Computed values

Formula; Space group; Theory; Remark; Result
Y2PdAuAl4; Amm2; GGA-PBEsol; -; "cell volume 299.8 Å³; number of formula units Z 2; volume per atom 18.74 Å³"
AgCuIn2Se4; I-4; r²SCAN+rVV10; -; "cell volume 413.4 Å³; number of atoms in the cell 16; volume per atom 25.84 Å³"
Zr₂N₂O; I4/mmm; PET-OMAD-S (machine-learned potential); -; "cell volume 175.0 Å³; number of atoms in the cell 10"
Al₂Rh₄FeMg; P4/mmm; r²SCAN+rVV10; -; cell volume (Z = 1) 107.2 Å³
ScK₂HCl₆; C2/m; r²SCAN+rVV10; -; "cell volume (Z = 2) 495.6 Å³; volume per atom 24.78 Å³"
KCs₂As; P6₃/mmc; r²SCAN+rVV10; -; "cell volume (8 atoms) 342.6 Å³; volume per atom 42.83 Å³"
akdalaite (Al₅O₈H); -; r2SCAN meta-GGA; -; cell volume (Z = 2) 236.0 Å³
TiCaCl₅; C2/c; HISS; -; cell volume (Z = 4) 757.2 Å³
CuS; F-43m; MACE-MPA-0 (machine-learned potential); -; "cell volume (Z = 4) 144.1 Å³; volume per atom 18.01 Å³"
AlGaNi₂Mn₂Ti₂; P4̄m2; DFT-LDA; -; "cell volume 94.73 Å³; number of atoms in the cell 8"
SnAu₂F₈; P1̄; r2SCAN meta-GGA; -; "cell volume 164.3 Å³; number of formula units Z 1"
BiSnSc₄N₂; P6̄m2; GGA-PBEsol; -; "cell volume 135.2 Å³; number of atoms in the cell 8"
wurtzite aluminum nitride; P6₃mc; r2SCAN meta-GGA; -; "cell volume 41.65 Å³; number of atoms in the cell 4"
In2GaAlAs3P; Cm; PET-OMAD-S (machine-learned potential); -; "cell volume 395.2 Å³; number of formula units Z 2; volume per atom 24.70 Å³"
Zr₇Ba₂O₁₆; R3̄; rigid-ion Morse (force field); -; cell volume (hexagonal axes, Z = 3) 1002 Å³
W₂Ta₂ZrC₅; Imm2; PET-OMat-S (machine-learned potential); -; cell volume (20 atoms) 224.3 Å³
V₂MgO₅; Cmcm; r2SCAN meta-GGA; -; "cell volume 403.2 Å³; number of atoms in the cell 32"
europium hexaboride (EuB₆); Pm3̄m; GGA-PBEsol; -; "cell volume 70.27 Å³; number of formula units Z 1"
SnMgLa₂O₆; P4/mmm; GGA-PBEsol; -; "cell volume 126.4 Å³; number of formula units Z 1"
Nd3Ni13B2; P6/mmm; optB86b-vdW; -; "cell volume 234.9 Å³; number of formula units Z 1"
Rb2KTeH; P4/mmm; PET-OMat-S (machine-learned potential); -; "cell volume (Z = 1) 174.1 Å³; volume per atom 34.82 Å³"
arsenic oxychloride (AsOCl); P2₁/c; r²SCAN+rVV10; -; "cell volume 259.8 Å³; number of formula units Z 4"
P8S19; R3; r²SCAN+D4; -; "cell volume (hexagonal axes, Z = 3) 2404 Å³; volume per atom 29.68 Å³"
LiGaO2; Pmc21; r²SCAN+rVV10; -; cell volume (8 atoms) 84.08 Å³
Al₃ScO₆; Pna2₁; r2SCAN meta-GGA; -; cell volume (Z = 4) 392.0 Å³
AgFe₃Ti₈; P4/mmm; GGA-PBEsol; -; cell volume (12 atoms) 172.5 Å³
Zn₂Cu₂Sr₃Sb₄; P3̄m1; SOGGA; -; cell volume (Z = 1) 280.2 Å³
AlTa₂ScB₄; P6₃/mmc; r2SCAN meta-GGA; -; cell volume (Z = 2) 183.0 Å³
Ge₅Si; Imm2; GFN1-xTB (tight binding); -; "cell volume 287.2 Å³; number of atoms in the cell 12"
Zn₃Ni₄Mg₂Sc₃Li₂Sb₇; I4̄m2; HSE06 hybrid DFT; -; "cell volume 820.3 Å³; number of atoms in the cell 42"
austenite (iron); -; PET-OMat-S (machine-learned potential); not the ground state; "cell volume (4 atoms) 41.33 Å³; volume per atom 10.33 Å³"
CuLaS₂; P3m1; optB88-vdW; -; "cell volume 92.58 Å³; number of formula units Z 1"